Computed values

With r2SCAN+rVV10, we obtain for PtRh5Te12 [C2/m, No. 12] a Pt 5d projected DOS at the Fermi level (states/eV per Pt atom) of 0.13, a Rh 4d projected DOS at the Fermi level (states/eV per Rh atom) of 0.33, a Te 5s projected DOS at the Fermi level (states/eV per Te atom) of 0.008 and a Te 5p projected DOS at the Fermi level (states/eV per Te atom) of 0.50.
Calculations on Ge2Mn2Y [I4/mmm, No. 139] with r²SCAN yield a r2SCAN saturation magnetization μ_0M_s of 0.00 T.
Calculations on F4La2S [P42/mnm, No. 136] with r²SCAN yield a S quadrupolar coupling constant CQ (absolute value) of 2.23 MHz, a frequency of the uppermost S NQR line of 1.12 MHz, a zz component of the F electric-field-gradient tensor in its principal axis system of -4.09 ×10²¹ V/m² and a quadrupole asymmetry parameter for fluorine of 0.40.
Calculations on AlLa3S [Pm-3m, No. 221] with r²SCAN yield a density ρ of 4.783 g/cm3, a mean NN distance of 2.971 Å, a unit cell dimension a of 5.487 Å and a ⟨d⟩ from the Al site to its 12 NNs of 3.880 Å.
With r²SCAN, we obtain for FePt2Zn [P4/mmm] a rigidity modulus of 83.1 GPa, an elastic modulus (E) of 220 GPa, a Poisson ratio (ν) of 0.32, a density ρ of 15.1 g/cm3, a B of 206 GPa and a universal elastic anisotropy (AU) of 0.44.
Calculations on the (100) surface of AuLa [Pnma, No. 62] (Au termination above La) with r²SCAN yield a tensile surface stress τ averaged over in-plane directions of 0.3 N/m.
Calculations on Cu5PtSc6 [Cmmm, No. 65] with PET-OMat-S (machine-learned potential) (remark: without LO-TO splitting) yield a highest-frequency Γ mode without LO–TO splitting of 243 cm-1.
With r2SCAN+rVV10, we obtain for Na3PtSb2 [Immm] an ε1 at 633 nm of 10 and an imaginary part of the dielectric function at 633 nm of 9.0.
Calculations on SrNi2As2 [I4/mmm] with r²SCAN yield an ε1 at 633 nm of -1.7 and an imaginary part of the dielectric function at 633 nm of 8.3.
With r²SCAN, we obtain for double perovskite CaMoO6Sr2 a bulk modulus B of 126 GPa.
Calculations on AsCaO6Sb [P-31c, No. 163] with r²SCAN yield an As 4p orbital occupancy per atom of 1.1, a centre of gravity of the occupied As 4p states with respect to the top of the valence band of -4.87 eV, an O 2p orbital occupancy per atom of 5.0 and a centre of gravity of the occupied O 2p states with respect to the top of the valence band of -2.08 eV.
With r2SCAN+rVV10 with HSE06 band edges, we obtain for Se substituting for S in ottemannite tin sesquisulfide (4c position, (x, y, z) = (0.28, 0.25, 0.71), growth chemical potentials minimizing the defect's E_form) an E_form at the VBM (q = +2) of 0.59 eV, an E_form at the VBM (q = +1) of 0.18 eV, an E_form at the VBM (q = 0) of 0.05 eV and an E_form at the VBM (q = -2) of 2.99 eV.